When KCrNbF6 (potassium chromium niobium fluoride) (I-4m2) is calculated with r2SCAN+U, the volume of the conventional unit cell (Z = 2) is 290.7 Å³ and the volume per atom is 16.15 Å³.

We ran DFT-r2SCAN on the Mg-Zr compound Mg7Zr (P-6m2) and found that its volume of the conventional unit cell is 180.2 Å³ and its number of atoms in the cell is 8.

We ran DFT-PBEsol on Ga2Te5 (I4/m) and found that its volume of the conventional unit cell is 419.1 Å³ and its number of atoms in the cell is 14.

When tungsten trisulfide (P4/nmm) is calculated with DFT-PBE, the volume of the conventional unit cell is 261.0 Å³ and the number of atoms in the cell is 8.

When Na4TiO4 (Cmcm) is calculated with r2SCAN+rVV10, the volume of the conventional unit cell (36 atoms) is 495.7 Å³ and the volume per atom is 13.77 Å³.

When the Ba-Zn-Sn compound Ba3Zn2Sn4 (C2/m) is calculated with DFT-r2SCAN, the volume of the conventional unit cell (18 atoms) is 591.7 Å³.

When ordered Cd0.5Zn0.5O (P-4m2) is calculated with DFT (LDA), the volume of the conventional unit cell is 53.80 Å³ and the number of atoms in the cell is 4.

We ran optB86b-vdW on manganese tungstate (P2/c) and found that its volume of the conventional unit cell is 135.8 Å³ and its number of formula units Z is 2.

We ran r2SCAN+SOC on PbGe (lead germanide) (P63mc) and found that its volume of the conventional unit cell is 253.7 Å³, its number of formula units Z is 4 and its volume per atom is 31.71 Å³.

We ran DFT-HSE06 on the Mg-Zr compound MgZr2 (C2/m) and found that its volume of the conventional unit cell (Z = 2) is 141.1 Å³.

We ran DFT-r2SCAN on the Sr-Au-Zn compound Sr2Au2Zn (Immm) and found that its volume of the conventional unit cell (10 atoms) is 262.2 Å³.

When yttrium antimonide (P63/mmc) is calculated with r2SCAN+rVV10, the volume of the conventional unit cell (Z = 2) is 117.3 Å³.

When COSe (R3m) is calculated with HSE06+D3, the volume of the conventional unit cell (hexagonal axes) is 230.7 Å³, the number of atoms in the cell is 9 and the volume per atom is 25.63 Å³.

We ran DFT-r2SCAN on BaCaO4 (P4/mbm) and found that its volume of the conventional unit cell is 180.6 Å³ and its number of formula units Z is 2.

When LiAgBiAsO6 (R3) is calculated with sX-LDA, the volume of the conventional unit cell (hexagonal axes, Z = 3) is 369.1 Å³.

We ran DFT-r2SCAN on hafnium disilicide (Fddd) and found that its volume of the conventional unit cell (Z = 8) is 383.8 Å³.

We ran mBEEF on Ag7Pb (Fm-3m) and found that its volume of the conventional unit cell is 598.9 Å³ and its number of formula units Z is 4.

We ran PET-OMat-S (machine-learned potential) on FeCoSi4 (iron cobalt silicide) (R-3m) and found that its volume of the conventional unit cell (hexagonal axes) is 233.9 Å³ and its number of atoms in the cell is 18.

When strontium magnesium tungstate (I4/m) is calculated with r2SCAN+U, the volume of the conventional unit cell is 247.6 Å³ and the number of formula units Z is 2.

When SnZn2Mg2SiO8 (C2/m) is calculated with DFT-r2SCAN, the volume of the conventional unit cell (28 atoms) is 301.3 Å³.

We ran LAK on the Sc-Ag compound ScAg (P4/nmm) and found that its volume of the conventional unit cell is 86.85 Å³ and its number of formula units Z is 2.

When Ba3SrCa2S6 (barium strontium calcium sulfide) (Cm) is calculated with DFT-PBEsol, the volume of the conventional unit cell (24 atoms) is 662.3 Å³ and the volume per atom is 27.60 Å³.

When NiN2O2F4 (P21/c) is calculated with r2SCAN+rVV10, the volume of the conventional unit cell is 203.9 Å³ and the number of atoms in the cell is 18.

We ran SevenNet-l3i5 (machine-learned potential) on AgInS2 (P-4m2) and found that its volume of the conventional unit cell is 101.0 Å³, its number of formula units Z is 1 and its volume per atom is 25.26 Å³.

When the La-Gd-Cd compound LaGd3Cd12 (P-6m2) is calculated with DFT-r2SCAN, the volume of the conventional unit cell is 388.0 Å³ and the number of atoms in the cell is 16.

When Cs3SbS3 (Cmc21) is calculated with r2SCAN+rVV10, the volume of the conventional unit cell is 1106 Å³, the number of atoms in the cell is 28 and the volume per atom is 39.49 Å³.

We ran DFT-r2SCAN on SrCaGa4O8 (strontium calcium gallium oxide) (P21) and found that its volume of the conventional unit cell is 388.9 Å³, its number of atoms in the cell is 28 and its volume per atom is 13.89 Å³.

We ran vdW-DF3-opt1 on the Mg-Ti-Ir-Ga compound MgTiIrGa (F-43m) and found that its volume of the conventional unit cell is 236.2 Å³, its number of formula units Z is 4 and its volume per atom is 14.76 Å³.

When CdGe2 (cadmium germanide) (R-3m) is calculated with r2SCAN+SOC, the volume of the conventional unit cell (hexagonal axes) is 202.0 Å³, the number of atoms in the cell is 9 and the volume per atom is 22.45 Å³.

We ran DFT-r2SCAN on LaMnZn2 (P4/mmm) and found that its volume of the conventional unit cell (Z = 1) is 78.86 Å³.

We ran HSE06+D3 on InSbTe3 (R3m) and found that its volume of the conventional unit cell (hexagonal axes, 15 atoms) is 448.2 Å³.

We ran rVV10 on RhMn3Se8 (rhodium manganese selenide) (P-3m1) and found that its volume of the conventional unit cell is 250.9 Å³ and its number of formula units Z is 1.